First-principles data

At the PBEsol+SOC level, La₃Mg₃Pt₂Cu (space group No. 189) shows a plasma frequency along the a axis of 2.5 eV and a c-axis plasma frequency of 3.9 eV.
At the r²SCAN level, Ag₁₅ZnIn₄ (space group No. 123) shows a mean Bader effective charge Q_B of Ag of -0.14 e, a mean Bader effective charge Q_B of Zn of 0.32 e and a mean Bader effective charge Q_B of In of 0.44 e.
According to r2SCAN+rVV10, C5H13ClN2O2 (space group P21) has an average electron effective mass of 7.40 m_e.
According to r²SCAN, a dilute Pd solute in Cu3SbSe4 (space group I-42m) (remark: it replaces Sb; with a chemical potential of -0.5 eV for the replaced atom) has a solution energy relative to the elemental solute of -0.14 eV.
According to GGA-PBEsol, Ta₃Cr (space group No. 123) (remark: without LO-TO splitting) has a highest-frequency Γ mode without LO–TO splitting of 211 cm-1.
At the r²SCAN level, BaAuGa2Ge (space group P4mm) shows a cell volume per atom of 22.7 Å^3/atom.
At the GGA-PBEsol level, Fe₂Pt₃Pd₇ (space group No. 12) (+1.8% shear strain between [010] and [100]) shows a DOS within ~0.4 eV of E_F of 1.040 states/eV per atom, a spin polarization near E_F of -22.66 %, a maximum spin magnetic moment on a single atom of 3.305 μB, an E(ε) − E(0) of 1.367 meV atom⁻¹ and a shearing stress of 1.696 GPa.
At the r2SCAN+rVV10 with HSE06 band edges level, R-3 In6WO12(11-20) on R-3m NaRhO2(0001) shows a ΔE_v (In₆WO₁₂ relative to NaRhO₂) of -2.17 eV and a ΔE_c (In₆WO₁₂ relative to NaRhO₂) of -1.70 eV.